According to r2SCAN+rVV10, amorphous B–Si–Sr–O (24.3 at.% B, 11.8 at.% Si, 1.9 at.% Sr and 62 at.% O) (remark: a learned potential made the glass) has a density of 2.156 g/cm³, a Young's modulus of 36.737 GPa, a mean coordination of the cations of 3.564, a mean bond length of 1.574 Å and a formation energy of -2.712 eV/atom.